First-principles data

GFN1-xTB (tight binding) predicts that white tin (Sn) (+0.5% uniaxial strain parallel to [001]) has a lowest optical phonon at the zone centre (negative if imaginary) of -57.42 cm⁻¹.

r²SCAN with HSE06 band edges predicts that In incorporated on the Zr sublattice in HfZrO$_4$ in Cmmm (remark: further charges may be stable) has an emission width at 300 K (electron capture at charge 0) of 0.68 eV.